Calculated properties

| Crystal | Space group | Case | Method | Result |
|---|---|---|---|---|
| Al5As3S3 | Pmm2 | at 600 K | r²SCAN | median velocity of phonons carrying heat along the best-conducting direction 2.5 km s⁻¹; median relaxation time of heat-carrying phonons along the highest-κ direction 21 ps |
| BaV(PO<sub>4</sub>)<sub>2</sub> | C2/m | temperature: 300 K | r2SCAN+U | median v<sub>g</sub> (heat carriers, lowest-κ direction) 2.0 km s⁻¹; median relaxation time τ of the heat carriers in the most thermally resistive direction 4.8 ps |
| stibivanite-2M (VSb<sub>2</sub>O<sub>5</sub>) | - | temperature: 300 K | r2SCAN+U | median v<sub>g</sub> (heat carriers, lowest-κ direction) 1.2 km s⁻¹; median relaxation time τ of the heat carriers in the most thermally resistive direction 8.0 ps |
| Lu<sub>2</sub>CAt<sub>2</sub> | P-3m1 | temperature: 600 K | r2SCAN+rVV10 | median velocity of phonons carrying heat along the best-conducting direction 1.5 km s⁻¹; median relaxation time of heat-carrying phonons along the highest-κ direction 5.0 ps |
| CsLiHgS<sub>2</sub> | Cmme | temperature: 300 K | r2SCAN+rVV10 | median velocity of phonons carrying heat along the best-conducting direction 1.2 km s⁻¹; median relaxation time of heat-carrying phonons along the highest-κ direction 8.0 ps |
| Sr<sub>2</sub>CuO<sub>2</sub>I<sub>2</sub> | I4/mmm | temperature: 600 K | r2SCAN+rVV10 | median v<sub>g</sub> (heat carriers, lowest-κ direction) 1.4 km s⁻¹; median relaxation time τ of the heat carriers in the most thermally resistive direction 27 ps |
| LaMnSbO | P4/nmm | at 300 K | r²SCAN | median velocity of phonons carrying heat along the best-conducting direction 1.5 km s⁻¹; median relaxation time of heat-carrying phonons along the highest-κ direction 13 ps |
| Ce2AuP2O | P-1 | at 300 K | r²SCAN | median velocity of phonons carrying heat along the best-conducting direction 1.5 km s⁻¹; median relaxation time of heat-carrying phonons along the highest-κ direction 17 ps |
| GeS | P3m1 | temperature: 600 K | r2SCAN+rVV10 | median v<sub>g</sub> (heat carriers, lowest-κ direction) 1.2 km s⁻¹; median relaxation time τ of the heat carriers in the most thermally resistive direction 5.0 ps |
| downeyite (SeO<sub>2</sub>) | - | temperature: 300 K | r2SCAN+rVV10 | median velocity of phonons carrying heat along the best-conducting direction 2.6 km s⁻¹; median relaxation time of heat-carrying phonons along the highest-κ direction 1.7 ps |
| AlSiTe3 | P-31m | at 300 K | r2SCAN+rVV10 | median v<sub>g</sub> (heat carriers, lowest-κ direction) 1.3 km s⁻¹; median relaxation time τ of the heat carriers in the most thermally resistive direction 52 ps |
| BiAlO3 | R-3 | at 300 K | r2SCAN+rVV10 | median velocity of phonons carrying heat along the best-conducting direction 2.2 km s⁻¹; median relaxation time of heat-carrying phonons along the highest-κ direction 28 ps |
| Ba<sub>2</sub>Ca<sub>2</sub>As<sub>2</sub>O | I4/mmm | temperature: 300 K | r2SCAN+rVV10 | median v<sub>g</sub> (heat carriers, lowest-κ direction) 1.7 km s⁻¹; median relaxation time τ of the heat carriers in the most thermally resistive direction 24 ps |
| clinopyroxene ZnSiO<sub>3</sub> | C2/c | temperature: 300 K | r²SCAN | median v<sub>g</sub> (heat carriers, lowest-κ direction) 2.4 km s⁻¹; median relaxation time τ of the heat carriers in the most thermally resistive direction 6.0 ps |
| MoBr<sub>3</sub> | P6<sub>3</sub>/mcm | temperature: 600 K | r2SCAN+U+rVV10 | median velocity of phonons carrying heat along the best-conducting direction 2.6 km s⁻¹; median relaxation time of heat-carrying phonons along the highest-κ direction 3.0 ps |
| Sc<sub>2</sub>(CN<sub>2</sub>)<sub>3</sub> | R-3c | temperature: 600 K | r²SCAN | median phonon group velocity (heat-carrying modes) 3.1 km s⁻¹ |
| GaCrS<sub>3</sub> | Pnma | temperature: 600 K | r²SCAN | median v<sub>g</sub> (heat carriers, lowest-κ direction) 1.8 km s⁻¹; median relaxation time τ of the heat carriers in the most thermally resistive direction 38 ps |
| lithium niobite (LiNbO<sub>2</sub>) | - | temperature: 300 K | r²SCAN | median v<sub>g</sub> (heat carriers, lowest-κ direction) 3.2 km s⁻¹; median relaxation time τ of the heat carriers in the most thermally resistive direction 8.8 ps |
| Cu<sub>2</sub>HfTeSeS | C2/m | temperature: 300 K | r²SCAN | median velocity of phonons carrying heat along the best-conducting direction 1.5 km s⁻¹; median relaxation time of heat-carrying phonons along the highest-κ direction 21 ps |
| NbS<sub>4</sub> | C2/c | temperature: 600 K | r2SCAN+rVV10 | median v<sub>g</sub> (heat carriers, lowest-κ direction) 1.2 km s⁻¹; median relaxation time τ of the heat carriers in the most thermally resistive direction 7.5 ps |
| Na<sub>5</sub>Eu<sub>4</sub>Si<sub>4</sub>O<sub>16</sub>F | I-4 | temperature: 300 K | r²SCAN | median phonon group velocity (heat-carrying modes) 2.5 km s⁻¹ |
| In<sub>3</sub>PS<sub>3</sub> | Pmn2<sub>1</sub> | temperature: 600 K | r2SCAN+rVV10 | median velocity of phonons carrying heat along the best-conducting direction 1.5 km s⁻¹; median relaxation time of heat-carrying phonons along the highest-κ direction 6.4 ps |
| CsCrCl<sub>3</sub> | C2/c | temperature: 300 K | r2SCAN+U+rVV10 | median velocity of phonons carrying heat along the best-conducting direction 1.6 km s⁻¹; median relaxation time of heat-carrying phonons along the highest-κ direction 2.2 ps |
| BaAlGeH | P3m1 | temperature: 600 K | r²SCAN | median phonon group velocity (heat-carrying modes) 2.3 km s⁻¹ |